Calculated properties

crystal & space group & functional & result \\
\hline
CdCl3Li & P2_1/m & r2SCAN+rVV10 & cell volume V 219.3 Å³; number of atoms in the cell 10 \\
BGaInP3 & P3m1 & PET-OMAD-S (machine-learned potential) & unit cell volume (6 atoms) 112.1 Å³ \\
C2HfN2V3 & P3m1 & MACE-MPA-0 (machine-learned potential) & cell volume V (Z = 1) 80.22 Å³; volume per atom 10.03 Å³ \\
Ba2ClCsS4Sn & P2_1/c & optB86b-vdW & cell volume V (Z = 4) 1101 Å³ \\